Computed values

- Nb4SnC2Se (space group P-6m2): r2SCAN meta-GGA average Bader charge of Nb 1.39 e, average Bader charge of Sn -0.67 e, average Bader charge of C -1.89 e, average Bader charge of Se -1.10 e
- RbLaF4 (space group P4/mmm): r2SCAN meta-GGA average Bader charge of Rb 0.91 e, average Bader charge of La 2.37 e, average Bader charge of F -0.82 e
- YCoC (space group P4/mmm): r2SCAN meta-GGA average Bader charge of Y 1.82 e, average Bader charge of Co -0.16 e, average Bader charge of C -1.66 e
- C14H11F6N2OP (space group P-1): r²SCAN+rVV10 average Bader charge of C 0.23 e, average Bader charge of H 0.15 e, average Bader charge of P 4.00 e, average Bader charge of O -1.23 e, average Bader charge of N -1.36 e, average Bader charge of F -0.83 e
- Rb4TlF5 (space group I4): r2SCAN meta-GGA average Bader charge of Rb 0.88 e, average Bader charge of Tl 0.80 e, average Bader charge of F -0.87 e
- AuAsS4 (space group P-1): r²SCAN+rVV10 average Bader charge of Au 0.45 e, average Bader charge of As 1.19 e, average Bader charge of S -0.41 e
- Pb3As2Se6 (space group P-3): r²SCAN+rVV10 average Bader charge of Pb 0.99 e, average Bader charge of As 0.48 e, average Bader charge of Se -0.65 e
- C16H19BrN2O2 (space group P21): r²SCAN+rVV10 average Bader charge of C 0.22 e, average Bader charge of H 0.05 e, average Bader charge of O -1.25 e, average Bader charge of N -0.91 e, average Bader charge of Br -0.08 e
- Fe2TaTe3 (space group P21/m): r²SCAN+rVV10 average Bader charge of Fe 0.22 e, average Bader charge of Ta 1.20 e, average Bader charge of Te -0.55 e
- BaCaNi3 (space group P3m1): r²SCAN+rVV10 average Bader charge of Ba 0.83 e, average Bader charge of Ca 0.81 e, average Bader charge of Ni -0.55 e
- MgHf6Rh5 (space group Immm): r2SCAN meta-GGA average Bader charge of Mg 1.50 e, average Bader charge of Hf 1.44 e, average Bader charge of Rh -2.02 e
- Na4Sc3NpSe8 (space group R-3m): r2SCAN meta-GGA average Bader charge of Na 0.86 e, average Bader charge of Sc 1.82 e, average Bader charge of Np 1.78 e, average Bader charge of Se -1.34 e
- ScMg2Zr4 (space group Cmmm): r2SCAN meta-GGA average Bader charge of Sc 0.96 e, average Bader charge of Mg 0.39 e, average Bader charge of Zr -0.43 e
- MgPd4Ga3 (space group R-3m): r2SCAN meta-GGA average Bader charge of Mg 1.62 e, average Bader charge of Pd -0.76 e, average Bader charge of Ga 0.48 e
- MgZn3Al2 (space group C2/c): r2SCAN meta-GGA average Bader charge of Mg 1.55 e, average Bader charge of Zn -0.55 e, average Bader charge of Al 0.05 e
- C12H9N5PtS2 (space group P-1): r²SCAN+rVV10 average Bader charge of Pt 0.55 e, average Bader charge of C 0.35 e, average Bader charge of N -1.31 e, average Bader charge of H 0.14 e, average Bader charge of S 0.23 e
- Ba2Ag2S3 (space group C2/m): r²SCAN+rVV10 average Bader charge of Ag 0.29 e, average Bader charge of Ba 1.45 e, average Bader charge of S -1.16 e
- Na2(H2SeO3)(SeO4)·H2O (space group Cmc21): r2SCAN meta-GGA average Bader charge of Na 0.90 e, average Bader charge of H 0.63 e, average Bader charge of Se 2.54 e, average Bader charge of O -1.17 e
- Ce3AlC (space group Pm-3m): r2SCAN meta-GGA average Bader charge of Ce 1.20 e, average Bader charge of Al -1.69 e, average Bader charge of C -1.90 e
- PdCr6S8 (space group R-3): r2SCAN meta-GGA average Bader charge of Pd 0.25 e, average Bader charge of Cr 1.23 e, average Bader charge of S -0.95 e
- Sr2CuZn3Sn4 (space group P-4m2): r2SCAN meta-GGA average Bader charge of Sr 1.40 e, average Bader charge of Cu -0.28 e, average Bader charge of Zn -0.16 e, average Bader charge of Sn -0.51 e
- ordered In0.5Al0.5PSe4 (space group P222): r²SCAN+rVV10 average Bader charge of In 1.13 e, average Bader charge of Al 2.24 e, average Bader charge of P 0.52 e, average Bader charge of Se -0.55 e
- HfPd2Zn (space group Fm-3m): r2SCAN meta-GGA average Bader charge of Hf 1.81 e, average Bader charge of Pd -1.01 e, average Bader charge of Zn 0.21 e
- ordered Cs0.5Na0.5AgCl2 (space group I222): r²SCAN+rVV10 average Bader charge of Cs 0.85 e, average Bader charge of Na 0.88 e, average Bader charge of Ag 0.52 e, average Bader charge of Cl -0.69 e